formula	symmetry	system	theory	remark	result	observed
Rb3K3PbBr8	R-3m	-	r²SCAN+rVV10	-	average partial charge on rubidium by Bader partitioning 0.84 e; average partial charge on potassium by Bader partitioning 0.84 e; average partial charge on lead by Bader partitioning 1.18 e; average partial charge on bromine by Bader partitioning -0.78 e	-
WSe6ICl6	P-1	-	r²SCAN+U+rVV10 and HSE06	-	ε∞ 5.55; ionic part of the relative permittivity 5.16; RI 2.36; double refraction 0.412; reflectivity below the band gap 0.163; electronic polarizability αe 56.0 Å³ per formula unit	-
Na2ZrF6	P2_1/c	-	PBE0	-	static k value 8.4	-
infinite-layer LaNiO2	-	-	r2SCAN	-	magnetic moment per atom 0.00 Bohr magnetons per atom	-
TaFeCoGa	F-43m	-	r2SCAN	-	tantalum 5d occupation number per atom 4.1; occupied Ta 5d band center relative to the Fermi level -3.15 eV; iron 3d occupation number per atom 6.9; occupied Fe 3d band center relative to the Fermi level -2.03 eV; cobalt 3d occupation number per atom 7.8; occupied Co 3d band center relative to the Fermi level -2.60 eV	-
ordered MgTe0.75S0.25	Pmn2_1	valence-band holes	HSE06 with spin–orbit coupling	-	thermopower S with 1e+18 carriers/cm³ at 900 K 733 μV K⁻¹; thermopower S with 1e+19 carriers/cm³ at 900 K 535 μV K⁻¹; thermopower S with 1e+20 carriers/cm³ at 900 K 338 μV K⁻¹; thermopower S with 1e+21 carriers/cm³ at 900 K 149 μV K⁻¹	-
CaNiO2	P4/mmm	-	LDA	-	magnetic moment per atom 0.10 Bohr magnetons per atom	-
Nb2CN	P6_3/mmc	spin-orbit: if heavy	r²SCAN with the coupling to phonons	-	Sommerfeld constant from r2SCAN with any spin-orbit coupling correction included 4.49 mJ/(mol K²)	-
LaGaF6	R-3m	-	r²SCAN with spin–orbit coupling	-	spin splitting ΔEVB 0.00 meV; spin-splitting parameter α of the valence band 0.00 eV Å; conduction-band spin splitting Δc 0.00 meV; spin-splitting coefficient αCB 0.00 eV Å	-
Rh2SnAs	P21/m	-	r2SCAN	-	formation energy per atom -0.55 eV per atom	-
Li2SrGeS4	I-42m	-	r2SCAN	-	shear elastic modulus 25.5 GPa; modulus of elasticity 64.4 GPa; Poisson's ratio (μ) 0.26; volumetric mass density 2.98 g/cm³; hydrostatic bulk modulus 43.9 GPa; universal elastic anisotropy index 0.28	density 3.027 g/cm³ (tetragonal, calculated from X-ray cell)
Be2BO3H	R-3c	-3% equibiaxial strain in (0001)	r2SCAN	-	calculated lowest direct bandgap 6.841 eV	-
K3Mn2O8	R3m	-	HSE06	the magnetic order is undecided	largest site-resolved magnetic moment 0.78 μB; μ_0M_s 0.06 T; energy change from FM to the most stable non-FM ordering 0.0 meV per magnetic atom	-
Co2PtNiAl2	P-4m2	-	PET-OMat-S (machine-learned potential)	-	volume per atom 14.4 Å3/atom	-
ZnInAl	Pm	-	r2SCAN	-	density of electronic states at εF 0.30 per eV per atom	-
Zr3CSbN	P-3m1	-	r2SCAN	-	Zr 4d partial density of states at the Fermi level per eV per Zr atom 0.68; C 2p partial density of states at the Fermi level per eV per C atom 0.11; Sb 5s partial density of states at the Fermi level per eV per Sb atom 0.033; Sb 5p partial density of states at the Fermi level per eV per Sb atom 0.62; N 2p partial density of states at the Fermi level per eV per N atom 0.17	-
NaEu2Se3	Immm	Eu-151 Moessbauer spectrometry	r²SCAN+rVV10	-	Eu isomer shift relative to EuF3 -6.1 mm/s; Eu quadrupole coupling constant -0.97 mm/s; zz component of the Eu electric-field-gradient tensor in its principal axis system -0.77 ×10²¹ V/m²; asymmetry parameter η of the Eu EFG tensor 0.60	-
Hf3SnB	Cmcm	-	r2SCAN	-	volume per atom 19.0 Å3/atom	-
ZnThN2	R-3m	-	r2SCAN	-	formation energy per atom -1.12 eV per atom	-
Pd3Cu2Ag	P4/mmm	-	r2SCAN	-	density of electronic states at εF 0.47 per eV per atom	-
Zr2VAu	P4/mmm	-	r2SCAN	-	absorptive part ε2 of the interband dielectric function averaged from 800 to 2500 nm 32	-
ZnVTeO6	C2/c	-	r²SCAN shifted to the HSE06 gap	-	zero-frequency electronic refractive index 2.15; ε∞ 4.63; index of refraction at 589 nm 2.27; Δn (long-wavelength limit) 0.314; Δn(589 nm) 0.464; constringence 8.4	-
Bi6GeTe10	R-3m	-	r²SCAN+rVV10 shifted to the HSE06 gap	-	calculated absorption edge offset above Eg 0.16 eV; direct absorption onset at α = 10 μm⁻¹ 1.40 eV; α_direct at λ = 589 nm 100 per μm; ideal solar cell efficiency η (thickness L = 0.5 μm, direct absorption) 26.6 %	-
La4Bi2AsSe	P2/m	-	r²SCAN+rVV10	-	hyperbolic spectral bandwidth Δ(ħω) 0.00 eV; absorptive part ε2 of the interband dielectric function averaged from 800 to 2500 nm 2.5	-
CsVS3	P-1	Ba atom occupying a Cs lattice site, 25% Ba doping	PBEsol+DMFT	-	largest lasting magnetic moment of any d shell in the paramagnetic regime 0.767 μB; largest instantaneous d-shell magnetic moment 1.899 μB	-
K11Bi5O12	Cm	-	r²SCAN+rVV10	-	volumetric mass density 4.70 g/cm³; decomposition energy (negative if stable) 47 meV atom⁻¹; cohesive energy 3.51 eV per atom	-
MgAl2SiN4	I-42m	electrons	r²SCAN with spin–orbit coupling	-	highest power factor normalised by the relaxation time at 600 K with a Seebeck coefficient of magnitude no less than 100 microvolts per K 7.5 ×10¹⁰ W/(m K² s); highest power factor normalised by the relaxation time at 900 K with a Seebeck coefficient of magnitude no less than 100 microvolts per K 16 ×10¹⁰ W/(m K² s)	-
FeCo5Ge3 (0001) surface	P6_3/mcm	-	r2SCAN	-	surface energy γ 1.24 J m⁻²	-
FeIr4Ga3	P4/mmm	-	r2SCAN	-	L* (CIELAB colour) 75; a* value 0.00; b* (CIELAB color) -1; C* value in CIELAB color space 1	-
MoWIr6Ge8	R3	under 16 GPa pressure	HSE06	-	calculated band gap Eg 0.00 eV	-
TbPdAs2	P4/nmm	-	r2SCAN	-	volumetric mass density 8.79 g/cm³; D(EF) 0.745 per eV per atom	-
Tl2Ra2Cu2HgO8	I4mm	-	r2SCAN	-	energy above the convex hull 44 meV atom⁻¹; cohesive energy 3.79 eV per atom; volumetric mass density 9.66 g/cm³; formation energy with SOC -1.240 eV per atom	-